With r2SCAN, we obtain for Dy₃Ni₁₃B₂ (space group P6/mmm) an elastic constant (C11) of 280 GPa, an elastic constant (C12) of 112 GPa, an elastic constant (C13) of 112 GPa, an elastic constant (C33) of 326 GPa and an elastic constant (C44) of 77.2 GPa.

Calculations on C₄H₆O₂N₂ (space group P2₁/c) with r²SCAN+rVV10 yield an elastic constant (C11) of 29.1 GPa, an elastic constant (C12) of 12.6 GPa, an elastic constant (C13) of 27.4 GPa, an elastic constant (C22) of 36.4 GPa, an elastic constant (C23) of 11.2 GPa and an elastic constant (C33) of 61.3 GPa.

With r2SCAN, we obtain for Zr₂VNi₄As₄ (space group Pm) an elastic constant (C11) of 215 GPa, an elastic constant (C12) of 90.9 GPa, an elastic constant (C13) of 88.0 GPa, an elastic constant (C22) of 222 GPa, an elastic constant (C23) of 98.7 GPa and an elastic constant (C33) of 260 GPa.

Calculations on SrCuAu4Zn2 (space group R-3m) with r2SCAN yield an elastic constant (C11) of 139 GPa, an elastic constant (C12) of 82.4 GPa, an elastic constant (C13) of 56.8 GPa, an elastic constant (C33) of 96.3 GPa, an elastic constant (C44) of 25.5 GPa and an elastic constant (C14) of -16.3 GPa.

Calculations on Li₄HP₅O₁₅ (space group P-1) with r2SCAN yield an elastic constant (C24) of 3.2 GPa, an elastic constant (C25) of 6.5 GPa, an elastic constant (C26) of 1.0 GPa, an elastic constant (C34) of 38.8 GPa, an elastic constant (C35) of 0.5 GPa and an elastic constant (C36) of 9.3 GPa.

Calculations on Ca₃Ni₆Ge₂ (space group Im-3m) with r2SCAN yield an elastic constant (C11) of 149 GPa, an elastic constant (C12) of 68.2 GPa and an elastic constant (C44) of 65.6 GPa.

Calculations on La₂CuFeO₆ (space group P2₁/c) with r²SCAN+U yield an elastic constant (C46) of 0.3 GPa.

Calculations on Al2(HPO3)3·4H2O (space group P21) with r2SCAN yield an elastic constant (C11) of 52.0 GPa, an elastic constant (C12) of 21.6 GPa, an elastic constant (C13) of 24.4 GPa, an elastic constant (C22) of 114 GPa, an elastic constant (C23) of 32.4 GPa and an elastic constant (C33) of 32.3 GPa.

With r2SCAN, we obtain for Y₂Zr₂O₇ pyrochlore an elastic constant (C11) of 319 GPa, an elastic constant (C12) of 106 GPa and an elastic constant (C44) of 90.4 GPa.

With r2SCAN, we obtain for PtSi₄P₄ (space group P1) an elastic constant (C44) of 67.6 GPa, an elastic constant (C55) of 87.8 GPa, an elastic constant (C66) of 80.3 GPa, an elastic constant (C14) of -7.3 GPa, an elastic constant (C15) of 14.4 GPa and an elastic constant (C16) of 1.2 GPa.

With r2SCAN, we obtain for Zr₃CoGa₃ (space group C2/m) an elastic constant (C44) of 87.2 GPa, an elastic constant (C55) of 67.3 GPa, an elastic constant (C66) of 83.8 GPa, an elastic constant (C15) of -0.1 GPa, an elastic constant (C25) of 1.2 GPa and an elastic constant (C35) of 1.3 GPa.

With r2SCAN, we obtain for Sc₄Cu₂In₅ (space group P2/m) an elastic constant (C46) of 2.7 GPa.

Calculations on Fe₄OF₆ (space group P4₂/nmc) with r²SCAN+U yield an elastic constant (C11) of 169 GPa, an elastic constant (C12) of 117 GPa, an elastic constant (C13) of 87.7 GPa, an elastic constant (C33) of 206 GPa, an elastic constant (C44) of 31.7 GPa and an elastic constant (C66) of 51.0 GPa.

With r2SCAN, we obtain for Sr₃Au₄Sn₇ (space group C2/m) an elastic constant (C11) of 99.3 GPa, an elastic constant (C12) of 36.6 GPa, an elastic constant (C13) of 48.1 GPa, an elastic constant (C22) of 92.6 GPa, an elastic constant (C23) of 57.3 GPa and an elastic constant (C33) of 70.3 GPa.

With r2SCAN, we obtain for BaMoON₂ (space group C222₁) an elastic constant (C11) of 170 GPa, an elastic constant (C12) of 76.6 GPa, an elastic constant (C13) of 46.9 GPa, an elastic constant (C22) of 255 GPa, an elastic constant (C23) of 66.1 GPa and an elastic constant (C33) of 258 GPa.

With r²SCAN+rVV10, we obtain for ZnMnIn₄Se₈ (space group P-4) an elastic constant (C11) of 49.0 GPa, an elastic constant (C12) of 29.9 GPa, an elastic constant (C13) of 28.9 GPa, an elastic constant (C33) of 52.0 GPa, an elastic constant (C44) of 25.8 GPa and an elastic constant (C66) of 27.9 GPa.

With r2SCAN, we obtain for Mg₃FeRh₄ (space group Pmmm) an elastic constant (C11) of 228 GPa, an elastic constant (C12) of 101 GPa, an elastic constant (C13) of 104 GPa, an elastic constant (C22) of 254 GPa, an elastic constant (C23) of 73.4 GPa and an elastic constant (C33) of 247 GPa.

Calculations on Nb2MoO6 (space group P2/c) with r²SCAN+U yield an elastic constant (C11) of 203 GPa, an elastic constant (C12) of 133 GPa, an elastic constant (C13) of 131 GPa, an elastic constant (C22) of 369 GPa, an elastic constant (C23) of 160 GPa and an elastic constant (C33) of 350 GPa.

With r2SCAN, we obtain for Hf3Rh2Ir (space group P-3m1) an elastic constant (C11) of 261 GPa, an elastic constant (C12) of 177 GPa, an elastic constant (C13) of 155 GPa, an elastic constant (C33) of 272 GPa, an elastic constant (C44) of 18.7 GPa and an elastic constant (C14) of 26.8 GPa.

With r2SCAN, we obtain for CsTi3O(PO4)(P2O7)2 (space group Cm) an elastic constant (C11) of 135 GPa, an elastic constant (C12) of 61.0 GPa, an elastic constant (C13) of 62.2 GPa, an elastic constant (C22) of 176 GPa, an elastic constant (C23) of 56.5 GPa and an elastic constant (C33) of 219 GPa.

With r2SCAN, we obtain for ScFe₂BC (space group Cmcm) an elastic constant (C11) of 280 GPa, an elastic constant (C12) of 120 GPa, an elastic constant (C13) of 136 GPa, an elastic constant (C22) of 334 GPa, an elastic constant (C23) of 89.0 GPa and an elastic constant (C33) of 364 GPa.

With r2SCAN, we obtain for Zr₅Zn₄Ga (space group P4/mmm) an elastic constant (C11) of 126 GPa, an elastic constant (C12) of 108 GPa, an elastic constant (C13) of 108 GPa, an elastic constant (C33) of 127 GPa, an elastic constant (C44) of 72.2 GPa and an elastic constant (C66) of 70.3 GPa.

Calculations on SrCoTaO₅ (space group C2/c) with r²SCAN+U (remark: elastically unstable) yield an elastic constant (C46) of 39.9 GPa.

With r2SCAN, we obtain for TiGe (space group Pnma) an elastic constant (C11) of 205 GPa, an elastic constant (C12) of 108 GPa, an elastic constant (C13) of 75.6 GPa, an elastic constant (C22) of 235 GPa, an elastic constant (C23) of 78.5 GPa and an elastic constant (C33) of 266 GPa.

Calculations on Hf2Se3S3 (space group Pm) with r²SCAN+rVV10 and r²SCAN yield an elastic constant (C46) of 1.4 GPa.

With r²SCAN+rVV10 and r²SCAN, we obtain for Cd₄SeS₃ (space group R3m) an elastic constant (C11) of 87.1 GPa, an elastic constant (C12) of 49.8 GPa, an elastic constant (C13) of 44.8 GPa, an elastic constant (C33) of 92.8 GPa, an elastic constant (C44) of 13.2 GPa and an elastic constant (C14) of 7.2 GPa.

Calculations on SrGa (space group P-1) with r2SCAN yield an elastic constant (C24) of -2.1 GPa, an elastic constant (C25) of -0.2 GPa, an elastic constant (C26) of 2.7 GPa, an elastic constant (C34) of -3.9 GPa, an elastic constant (C35) of 1.7 GPa and an elastic constant (C36) of 1.1 GPa.

Calculations on CsC2O2 (space group C2/m) with r2SCAN yield an elastic constant (C11) of 28.9 GPa, an elastic constant (C12) of 11.5 GPa, an elastic constant (C13) of 15.4 GPa, an elastic constant (C22) of 46.9 GPa, an elastic constant (C23) of 22.5 GPa and an elastic constant (C33) of 26.1 GPa.

Calculations on A-type Eu₂O₃ with r2SCAN yield an elastic constant (C11) of 238 GPa, an elastic constant (C12) of 123 GPa, an elastic constant (C13) of 94.3 GPa, an elastic constant (C33) of 143 GPa, an elastic constant (C44) of 79.4 GPa and an elastic constant (C14) of 37.2 GPa.

Calculations on MgMnSe2 (space group P-4m2) with r²SCAN+rVV10 and HSE06 yield an elastic constant (C11) of 77.9 GPa, an elastic constant (C12) of 33.1 GPa, an elastic constant (C13) of 46.7 GPa, an elastic constant (C33) of 65.0 GPa, an elastic constant (C44) of 22.5 GPa and an elastic constant (C66) of 9.3 GPa.

With r2SCAN, we obtain for NaHg₂ (space group P6/mmm) an elastic constant (C11) of 55.7 GPa, an elastic constant (C12) of 31.9 GPa, an elastic constant (C13) of 13.2 GPa, an elastic constant (C33) of 41.9 GPa and an elastic constant (C44) of 8.8 GPa.

With r2SCAN, we obtain for Lu₆Ge₄O₁₇ (space group P2/c) an elastic constant (C44) of 34.7 GPa, an elastic constant (C55) of 82.2 GPa, an elastic constant (C66) of 50.7 GPa, an elastic constant (C15) of -7.7 GPa, an elastic constant (C25) of -5.4 GPa and an elastic constant (C35) of 5.8 GPa.